DFT results

Sb<sub>3</sub>AsN<sub>4</sub>O<sub>4</sub> (P1, #1); DFT-r2SCAN; conventional cell volume: 224.5 Å³; number of atoms in the cell: 12
LiLaTiO<sub>4</sub> (P4/nmm, #129); r²SCAN+rVV10; conventional cell volume: 170.0 Å³; number of formula units Z: 2
Mg<sub>3</sub>SeS<sub>2</sub> (P-3m1, #164); DFT-r2SCAN; conventional cell volume (Z = 1): 111.3 Å³
Ta5Al (Cmmm); DFT-PBEsol; conventional cell volume (Z = 2): 207.9 Å³; volume per atom: 17.32 Å³
Cs<sub>2</sub>TeSe<sub>2</sub> (Immm, #71); DFT-r2SCAN; conventional cell volume (Z = 2): 376.5 Å³; volume per atom: 37.65 Å³
MoCrNiRh (Pmmm); DFT-r2SCAN; conventional cell volume (4 atoms): 52.20 Å³
TaNb<sub>5</sub>N<sub>6</sub> (Pmm2, #25); PET-OMAD-S (machine-learned potential); conventional cell volume (Z = 1): 128.0 Å³; volume per atom: 10.66 Å³
strontium disilicide (SrSi<sub>2</sub>) (P6<sub>3</sub>/mmc, #194); r²SCAN+SOC; conventional cell volume: 139.5 Å³; number of formula units Z: 2
LiYPdSn (F-43m); DFT-PBEsol; conventional cell volume: 294.0 Å³; number of atoms in the cell: 16; volume per atom: 18.38 Å³
SiAs<sub>2</sub>S<sub>5</sub> (P2/c, #13); r²SCAN+rVV10; conventional cell volume (16 atoms): 418.7 Å³
Ga<sub>4</sub>Al<sub>2</sub>N<sub>5</sub>Sb (Cm, #8); DFT-r2SCAN; conventional cell volume (Z = 2): 326.5 Å³
silica (SiO<sub>2</sub>) (P2<sub>1</sub>/c, #14); DFT-PBEsol; conventional cell volume: 1179 Å³; number of formula units Z: 24; volume per atom: 16.37 Å³
lithium zinc phosphide (LiZnP) (F-43m, #216); DFT-PBEsol; conventional cell volume: 182.7 Å³; number of formula units Z: 4; volume per atom: 15.22 Å³
α-manganese arsenide (P6<sub>3</sub>/mmc, #194); DFT-r2SCAN; conventional cell volume: 69.56 Å³; number of formula units Z: 2; volume per atom: 17.39 Å³
NbCo<sub>3</sub>Si<sub>4</sub> (R3, #146); GFN1-xTB (tight binding); conventional cell volume (hexagonal axes): 306.9 Å³; number of formula units Z: 3; volume per atom: 12.79 Å³
Cd<sub>2</sub>STe (P3m1, #156); PBE+D4; conventional cell volume: 118.9 Å³; number of formula units Z: 1
Cu3Co3Te2O12 (I213); r²SCAN+U; conventional cell volume: 882.4 Å³; number of atoms in the cell: 80
Tl<sub>3</sub>BS<sub>3</sub> (P2<sub>1</sub>/m, #11); r²SCAN+rVV10; conventional cell volume (14 atoms): 345.7 Å³
Pd2Cd5Au (Cmmm); r²SCAN+SOC; conventional cell volume: 289.7 Å³; number of formula units Z: 2
MgSiO3 (C2/m); PET-OMat-S+D3(BJ) (machine-learned potential); conventional cell volume (Z = 4): 183.9 Å³; volume per atom: 9.195 Å³
Pb<sub>2</sub>FeNbO<sub>6</sub> (P4/mmm, #123); DFT-PBEsol; conventional cell volume: 123.6 Å³; number of formula units Z: 1; volume per atom: 12.36 Å³
Nb4N3 (Fmmm); DFT-r2SCAN; conventional cell volume (28 atoms): 332.9 Å³; volume per atom: 11.89 Å³
Hf<sub>2</sub>Ta<sub>2</sub>Cu<sub>3</sub> (P6/mmm, #191); DFT-r2SCAN; conventional cell volume (7 atoms): 112.6 Å³
Lu<sub>4</sub>Pt<sub>3</sub>N<sub>4</sub> (P-43m, #215); r²SCAN+rVV10; conventional cell volume (Z = 1): 169.9 Å³